First-principles data

CaFeP$_2$O$_7$ (#2) / r²SCAN+U / elastic constant (C11) 125 GPa / elastic constant (C12) 61.1 GPa / elastic constant (C13) 75.7 GPa / elastic constant (C22) 157 GPa / elastic constant (C23) 27.3 GPa / elastic constant (C33) 116 GPa